[PBEsol+DMFT] Mo4Al3Pt (Fmm2): Sommerfeld coefficient γ = 12.600 mJ/(mol K²)
[r2SCAN+rVV10] AgBiNiTe3 (silver bismuth nickel telluride) (Pnma, orthorhombic): energy above hull (E_hull) = 84 meV per atom, cohesive energy = 3.15 eV per atom, density of states at the Fermi energy = 0.22 per eV per atom, γ_bare = 3.12 mJ/(mol K²), density = 8.11 g/cc, E_form (SOC) = -0.100 eV per atom
[DFT (r2SCAN)] Sc-Pt-Zn compound Sc6Pt5Zn (Immm, orthorhombic): energy above hull (E_hull) = 6 meV per atom, cohesive energy = 5.68 eV per atom, density of states at the Fermi energy = 0.57 per eV per atom, γ_bare = 16.0 mJ/(mol K²), density = 10.18 g/cc, E_form (SOC) = -1.156 eV per atom
[r2SCAN, harmonic] MgBe3O4 (Pmn21): upper bound over lower bound of the lowest forbidden phonon frequency range (DFT-r2SCAN, 1 if there is none) = 1, r2SCAN ZPE = 103.6 meV per atom, vib. entropy (298 K, r2SCAN) = 74.4 J/(mol K)
[r2SCAN, harmonic, at constant volume] Cu2HgSnTe4 (copper mercury tin telluride) (I-42m, tetragonal): CV(298 K) from r2SCAN harmonic phonons = 194.4 J/(mol K)
[PBEsol+DMFT] B2 RhAl (Pm-3m, cubic): Sommerfeld coefficient γ = 1.178 mJ/(mol K²)
[r2SCAN+rVV10] La6SnAs2Te3 (C2/m, monoclinic): energy above hull (E_hull) = 10 meV per atom, cohesive energy = 5.28 eV per atom, density of states at the Fermi energy = 0.39 per eV per atom, γ_bare = 11.0 mJ/(mol K²), density = 6.29 g/cc, E_form (SOC) = -1.740 eV per atom
[DFT (r2SCAN)] CsCu2Se2 (cesium copper selenide) (I4/mmm, tetragonal): energy above hull (E_hull) = 0.0 meV per atom, cohesive energy = 3.36 eV per atom, density of states at the Fermi energy = 0.52 per eV per atom, γ_bare = 6.20 mJ/(mol K²), density = 5.77 g/cc
[DFT (r2SCAN)] Sc4V2Zn3C3 (scandium vanadium zinc carbide) (C2/c, monoclinic): energy above hull (E_hull) = 92 meV per atom, cohesive energy = 4.89 eV per atom, density of states at the Fermi energy = 0.48 per eV per atom, γ_bare = 13.4 mJ/(mol K²), density = 4.81 g/cc
[r2SCAN+rVV10] Rb2HgSnTe4 (rubidium mercury tin telluride) (I-42m, tetragonal): CV,m at 50 K = 124.8 J/(mol K), CV,m at 100 K = 172.0 J/(mol K), CV,m at 200 K = 192.0 J/(mol K), CV,m at 298 K = 196.0 J/(mol K), CV,m at 600 K = 198.4 J/(mol K), CV,m at 1000 K = 199.2 J/(mol K)
[PET-OMAD-S (machine-learned potential)] HfGeO4 (Pmmm, orthorhombic): minimum optical phonon frequency ω_min at the Γ point (imaginary modes negative) = 56.15 cm⁻¹, orientation-averaged linear thermal expansion coefficient αL(300 K) = 4.061 ×10⁻⁶ K⁻¹, heat-capacity-weighted average of the mode Grüneisen parameters at 300 K = 0.885, molar heat capacity at constant pressure and 300 K = 114.24 J/(mol K), entropy S at T = 298.15 K = 117.60 J/(mol K)
[DFT (r2SCAN)] Ca2Zn4GaSi3 (calcium zinc gallium silicide) (P-4m2, tetragonal): energy above hull (E_hull) = 17 meV per atom, cohesive energy = 3.04 eV per atom, density of states at the Fermi energy = 0.18 per eV per atom, γ_bare = 4.2 mJ/(mol K²), density = 4.57 g/cc